DFT results

[r²SCAN] Cu2Al3 [P-3m1, trigonal]: unscreened intraband plasma energy = 6.19 eV, minimum unscreened ħω_p over polarizations = 5.80 eV, energy of the lowest plasmon mode = 16.37 eV, fraction of incident sunlight absorbed by an opaque specimen = 37 %, luminous transmittance of a 10 nm thick film = 16 %, width of the hyperbolic region = 0.00 eV